MACE-MPA-0 (machine-learned potential) gives ZnPb3S3Se [R3m] (on the lattice of SnPb3S3Se) a lowest zone-center optical phonon frequency (negative if imaginary) of -35.35 cm⁻¹.

r²SCAN+rVV10 predicts that the (001) facet of Ag3CuIn4Te8 [P-4] (top layer a half-occupied layer of Te, then AgIn, 2 Te, AgIn, 2 Te and CuIn, from the bulk band edges) has an E_vac − E_VBM of 4.6 eV.

r²SCAN+rVV10 gives C12H30N2O14 [P-1] a nearest-neighbour H–O distance of 0.98 Å, a nearest-neighbour C–H distance of 1.09 Å, a nearest-neighbour O–N distance of 1.22 Å and a nearest-neighbour C–O distance of 1.42 Å.

r2SCAN predicts that BaLaAu2 [Pmn21] has an average net Bader charge per Ba atom of 1.18 e, an average net Bader charge per La atom of 1.49 e and an average net Bader charge per Au atom of -1.34 e.

r²SCAN+rVV10 predicts that Pm-3m FeRh(100) on Fm-3m TiC(100) has a work per unit area to separate the interface into two free surfaces of 4.55 J/m², a shortest nearest-neighbor distance across the interface of 2.03 Å and a contact potential difference Φ(FeRh) − Φ(TiC) of -0.235 eV.

a learned potential, on slabs that it relaxed and DFT didn't predicts that La37Ga36 [Immm] has an area-weighted surface energy of the Wulff shape (MLIP-relaxed slabs, no DFT relaxation) of 0.71 J/m², an area fraction of the dominant facet family in the Wulff shape (MLIP-relaxed slabs, no DFT relaxation) of 54 %, an equilibrium crystal shape (ECS) flatness (slabs relaxed by ML potential, not DFT) of 2.36, an elongation of the Wulff construction from slabs optimized with a machine learning interatomic potential but not with DFT of 1.01 and a Wulff shape sphericity (MLIP-relaxed slabs, no DFT relaxation) of 0.80.

r²SCAN+U and HSE06 predicts that La4MgTi3O12 [P-1] has an optical permittivity ε_opt of 4.94, an ionic dielectric constant of 23.4, a refractive index n of 2.22, an optical anisotropy Δn of 0.064, a reflectance R (hν < Eg) of 0.144 and an αe of 33.7 Å³ per formula unit.

MVS predicts that the (101) facet of TaRh [P4/mmm] (18.2 Å film) has an E_vac − EF of 4.4 eV.

HSE06 gives PdAl2 [Fm-3m] a volume per atom of 17 Å3/atom.

r2SCAN predicts that Sr2PdAgP2 [P-6m2] has a plasma energy ħω_p of 3.69 eV, a Fermi-surface rms average of vF of 7.73 ×10⁵ m/s, a λ × ρ0 of 28.3 ×10⁻¹⁶ Ω m², a ħω_p,min of 0.14 eV, a largest principal plasma frequency of 4.52 eV and a ρ0λ along the best axis of 18.9 ×10⁻¹⁶ Ω m².

LDA+U gives Cd2HfZrN4 [P2/m] (remark: doubtful) a reciprocal of the direction-averaged inverse hole effective mass of 0.591 m₀.

r²SCAN+U gives Cu4O(PO4)2 [Pnma] a distance to the convex hull of 3 meV per atom and a ρ_calc of 4.48 g/cm3.

r²SCAN+U gives YFeTeO6 [P-31c] a valence-band hole effective mass within the ab plane of 7.0 m₀ and a hole effective mass along c of 17 m₀.

r²SCAN+rVV10 with HSE06 band edges predicts that La2Hf2O7(110) (Fd-3m) with a Nb3Sn(110) (Pm-3n) overlayer (remark: this method failed a lab check: a barrier's change between two metals on one substrate) has an electron Schottky barrier of 1.74 eV and a hole Schottky barrier of 4.17 eV.

HSE06 predicts that InTi5Se8 [C2/m] has a computed Eg (direct) of 0.62 eV.

HSE06 gives Pb6S5Se [C2/m] a computed Eg (direct) of 0.878 eV.